AgSrSi in P6_3/mmc, #194, K_Sr, 1/8 substitution; r²SCAN+SOC; near-Fermi-level density of states (DOS, window half-width ≈ 0.4 eV) 0.700 states/eV per atom
Tl2Pd3S2 in R-3m, #166, S_Tl^{0} (6-fold site), 28 atoms/cell; PBEsol; near-Fermi-level density of states (DOS, window half-width ≈ 0.4 eV) 0.541 states/eV per atom
Fe2B in I4/mcm, #140, Ga_B, 6.25% Ga doping; BEEF-vdW; near-Fermi-level density of states (DOS, window half-width ≈ 0.4 eV) 0.735 states/eV per atom; spin polarization near E_F -26.89 %; net magnetic moment of the simulation cell (spin only) 63.73 μ_B; highest spin magnetic moment among all atomic sites 2.102 μ_B
Co4TiZr3Ge4 in Pm, #6, +2.4% [100] uniaxial strain; LDA; near-Fermi-level density of states (DOS, window half-width ≈ 0.4 eV) 0.735 states/eV per atom
Ag3F8 in P2_1/c, #14, Hg_Ag (site 1 of 2), 8.33% Hg doping; N12; near-Fermi-level density of states (DOS, window half-width ≈ 0.4 eV) 0.310 states/eV per atom
NiY2Mg in Cmmm, #65; PBEsol; near-Fermi-level density of states (DOS, window half-width ≈ 0.4 eV) 0.792 states/eV per atom; highest Γ-point phonon frequency of the simulation cell 217.5 1/cm
Ni2SrSi2N in I4/mmm, #139, Ca_Sr, 1/5 substitution; r2SCAN; near-Fermi-level density of states (DOS, window half-width ≈ 0.4 eV) 0.338 states/eV per atom
Co6W7 in R-3m, #166, +2.4% biaxial strain parallel to (10-10); LDA; near-Fermi-level density of states (DOS, window half-width ≈ 0.4 eV) 0.968 states/eV per atom
SrCu2Ga in C2/m; r²SCAN+SOC (remark: doubtful); near-Fermi-level density of states (DOS, window half-width ≈ 0.4 eV) 0.498 states/eV per atom
Sn2V in P6_222, #180; PBEsol; near-Fermi-level density of states (DOS, window half-width ≈ 0.4 eV) 0.677 states/eV per atom; spin polarization near E_F 7.59 %; VRH shear modulus G 63.48 GPa; Hill-averaged Young's modulus 159.0 GPa; second-order elastic constant C11 185.2 GPa; second-order elastic constant C12 64.78 GPa
Mo8SrC9 in R3m, #160, near configuration; HSE06; near-Fermi-level density of states (DOS, window half-width ≈ 0.4 eV) 0.282 states/eV per atom
Al5Mo in R-3c, #167; PBEsol; near-Fermi-level density of states (DOS, window half-width ≈ 0.4 eV) 0.274 states/eV per atom; total energy with respect to the P321 structure 2.37 meV per atom